Cs2TlInCl6 in P21/c | r2SCAN+rVV10 | conventional cell volume (Z = 2) 657.6 Å³